First-principles data

According to r2SCAN, Au<sub>2</sub>Sn [I4/mmm, No. 139] has a N(E) within ~0.2 eV of E<sub>F</sub> of 0.284 states/eV per atom, a mean Fermi velocity ⟨v<sub>F</sub>⟩ of 11.21 10⁵ m/s, an arithmetic mean of the Voigt and Reuss shear moduli of 19.27 GPa, an isotropic Young's modulus in the Voigt–Reuss–Hill (VRH) scheme of 54.20 GPa, an elastic tensor component C<sub>11</sub> of 100.0 GPa and an elastic tensor component C<sub>12</sub> of 78.80 GPa. At the HSE06 level, Li<sub>3</sub>Au [Fm-3m, No. 225] shows a N(E) within ~0.2 eV of E<sub>F</sub> of 0.291 states/eV per atom and a mean Fermi velocity ⟨v<sub>F</sub>⟩ of 8.367 10⁵ m/s. At the SCAN level, CrRu<sub>2</sub>Zn [Fm-3m, No. 225] (under 10 GPa pressure) shows a N(E) within ~0.2 eV of E<sub>F</sub> of 0.519 states/eV per atom and a mean Fermi velocity ⟨v<sub>F</sub>⟩ of 3.166 10⁵ m/s. According to PBEsol, IrSb2 [Fm-3m] has a N(E) within ~0.2 eV of E<sub>F</sub> of 0.470 states/eV per atom and a mean Fermi velocity ⟨v<sub>F</sub>⟩ of 7.183 10⁵ m/s. At the r2SCAN level, Lu<sub>2</sub>N [P6<sub>3</sub>mc, No. 186] shows a N(E) within ~0.2 eV of E<sub>F</sub> of 0.630 states/eV per atom. According to LDA, a CaMgIn(100) slab [P4/nmm, No. 129] (film 13.3 angstroms in thickness) (remark: doubtful) has a N(E) within ~0.2 eV of E<sub>F</sub> of 0.546 states/eV per atom. At the r2SCAN+SOC level, the (001) surface of Ir5Rh4 [I4/mmm] (3.8 Å film) shows a N(E) within ~0.2 eV of E<sub>F</sub> of 1.736 states/eV per atom. At the revTPSS level, Pb<sub>2</sub>Si<sub>3</sub>C<sub>4</sub>Ge [I-4m2, No. 119] (in the Sn<sub>2</sub>Si<sub>3</sub>C<sub>4</sub>Ge lattice) shows a N(E) within ~0.2 eV of E<sub>F</sub> of 0.119 states/eV per atom.